r2SCAN+D3(BJ) gives Bi₃SbTe₆ [Cm, no. 8] a highest zone-centre vibration of the computed cell of 158.3 cm⁻¹ and an energy of mixing from Sb2Te3 and Bi2Te3 in the P-3m1 structure of 1.564 meV/atom.

r2SCAN+rVV10 predicts that an orthorhombic SrCO₃ (101)/cubic ZrO₂ (110) stack has a work of separation of 1.11 J/m², a shortest distance across of 2.23 Å and an interface dipole of -0.938 eV.

r²SCAN gives AgSeF6 [Fm-3m] a colour CIELAB (L*) of 72, a colour CIELAB (a*) of 30, a colour CIELAB (b*) of 113 and a colour CIELAB (C*) of 117.

r2SCAN+U gives Mn₄Nb₂O₉ [P-3c1, no. 165] a mean phonon frequency (Mn) of 186 cm-1, a mean phonon frequency (Nb) of 247 cm-1 and a mean phonon frequency (O) of 413 cm-1.

r2SCAN+U predicts that InW₃O₉ [P6mm, no. 183] has a unscreened plasma energy of free electrons of 3.41 eV, a least unscreened plasma energy over polarisations of 2.62 eV, a lowest plasmon of 1.71 eV, an interband onset of 2.26 eV, a width of clear window above plasmon of 0.54 eV and a sunlight absorbed by an opaque piece of 66 %.

r2SCAN+rVV10 gives La₂BiN [P4/nmm, no. 129] a states at Fermi level with spin-orbit coupling of 0.10 per eV per atom.

r2SCAN+rVV10 predicts that the (10-14) face of TlSbTe₂ [R-3m, no. 166] has a surface ionization energy of 4.56 eV.

r²SCAN gives SrPtRuO₆ [P312, no. 149] a shear modulus of 36.2 GPa, a Young's modulus of 97.1 GPa, a Poisson ratio of 0.34, a density of 6.36 g/cm³, a hydrostatic bulk modulus of 89.9 GPa and a universal anisotropy index of 1.0.

r2SCAN+rVV10 predicts that La₄GeBi₂Se [P2/m, no. 10] has a band centre from the Fermi level (filled shells, Se 4p) of -3.77 eV.

r²SCAN predicts that Ba₃SeO₆ [R-3, no. 148] (gap: HSE06, wavelength: 198, thickness: 500) has a theoretical Kane energy of the transition across the least direct gap of 0.00 eV.

r²SCAN gives CaAgF₅ [P2₁/c, no. 14] a volume of 13.7 Å³/atom.

r2SCAN with HSE06 band edges predicts that a magnesium dopant on a gallium site (MgGa) in Sr₂ScGaS₅ [Cmc2₁, no. 36] has a transition level above valence band (0/-1) of 0.58 eV and a transition level below conduction band (0/-1) of 2.35 eV.

HSE gives C10H18CaCl2N2O4 [P21/c] a theoretical layer band gap of 6.04 eV.

r²SCAN gives YNi6Zn6 [Immm] a plasma frequency of 3.90 eV, a rms Fermi velocity of 3.98 ×10⁵ m/s, a resistivity times mean free path of 14.0 ×10⁻¹⁶ Ω m², a lowest plasma frequency of 2.78 eV, a highest plasma frequency of 5.20 eV and a resistivity times mean free path along best axis of 8.59 ×10⁻¹⁶ Ω m².

HSE predicts that Nb₂Pd₃Pt₃ [C222, no. 21] has a theoretical band gap of 0.00 eV.

HSE gives Mg₇Al₂₂O₄₀ [Cm, no. 8] a theoretical band gap of 5.60 eV.